DFT-PBEsol run on orthorhombic Co3PtCu5 (Fmm2) (remark: another spin order may be lower) finished: magnetic moment = 5.21 μB/formula unit